crystal  symmetry  theory  result
Mg₃(AsO₄)₂  I4̄  r2SCAN+SOC  magnitude of the valence-band spin splitting 0.00 meV; spin-splitting energy ΔE (CB) 0.00 meV
NaAgSe (sodium silver selenide)  P4/nmm  r²SCAN  minimum silver–selenium bond distance d_min 2.80 angstrom; minimum sodium–selenium bond distance d_min 2.96 angstrom
Heusler Ru2TiSn  Fm-3m  LAK  formation enthalpy -0.63 eV atom⁻¹
Mn2RhSe4  C2/m  r²SCAN  single-crystal elastic constant C11 129 GPa; single-crystal elastic constant C12 61.9 GPa; single-crystal elastic constant C13 48.1 GPa; single-crystal elastic constant C22 120 GPa; single-crystal elastic constant C23 43.0 GPa; single-crystal elastic constant C33 124 GPa